{"compound": "NiPtCuAl3", "space_group": "Pmm2", "method": "AM05", "volume of the unit cell (6 atoms) [Å³]": 95.57}
{"compound": "LaPt2ZnSi2", "space_group": "P-3m1", "method": "DFT-PBEsol", "volume of the unit cell [Å³]": 106.3, "number of atoms in the cell": 6}
{"compound": "ZnGaAlS4", "space_group": "I-4", "method": "PET-MAD-S 1.6+D3(BJ) (machine-learned potential)", "volume of the unit cell (Z = 2) [Å³]": 287.1}
{"compound": "Sb2Ga2Al3As7", "space_group": "R3m", "method": "DFT-PBEsol", "volume of the unit cell (hexagonal axes) [Å³]": 1067, "number of atoms in the cell": 42, "volume per atom [Å³]": 25.41}
{"compound": "GeSc2Se2Te2", "space_group": "I-4m2", "method": "DFT-PBEsol", "volume of the unit cell (Z = 2) [Å³]": 358.3}
{"compound": "fluorite-type PtGa2", "space_group": "Fm-3m", "method": "SevenNet-0 (machine-learned potential)", "volume of the unit cell [Å³]": 216.4, "number of formula units Z": 4}
{"compound": "Y2Mo2Co15", "space_group": "R-3m", "method": "DFT (r2SCAN)", "volume of the unit cell (hexagonal axes, 57 atoms) [Å³]": 743.3}
{"compound": "niobium monophosphide", "space_group": "I41md", "method": "DFT-PBEsol", "volume of the unit cell (8 atoms) [Å³]": 124.2, "volume per atom [Å³]": 15.53}
{"compound": "NbRh", "space_group": "Pm-3m", "method": "hybrid DFT (HSE06)", "volume of the unit cell [Å³]": 31.67, "number of formula units Z": 1}
{"compound": "GaBAs2", "space_group": "P-4m2", "method": "DFT-PBE", "volume of the unit cell [Å³]": 73.92, "number of atoms in the cell": 4}
{"compound": "CoCrH6", "space_group": "R-3", "method": "DFT-PBEsol", "volume of the unit cell (hexagonal axes, 24 atoms) [Å³]": 138.3, "volume per atom [Å³]": 5.762}
{"compound": "RbK5AsBi", "space_group": "P-6m2", "method": "MACE-MPA-0 (machine-learned potential)", "volume of the unit cell [Å³]": 348.0, "number of atoms in the cell": 8}
{"compound": "sodium yttrium oxide", "space_group": "R-3m", "method": "r²SCAN+rVV10", "volume of the unit cell (hexagonal axes) [Å³]": 163.4, "number of atoms in the cell": 12}
{"compound": "PdAu2Ga2", "space_group": "C2/m", "method": "DFT (r2SCAN)", "volume of the unit cell (10 atoms) [Å³]": 162.3}
{"compound": "PdAl4Si", "space_group": "R-3m", "method": "DFT (r2SCAN)", "volume of the unit cell (hexagonal axes) [Å³]": 313.9, "number of atoms in the cell": 18}
{"compound": "Hf4C2BiP", "space_group": "P-6m2", "method": "DFT (r2SCAN)", "volume of the unit cell (8 atoms) [Å³]": 133.0}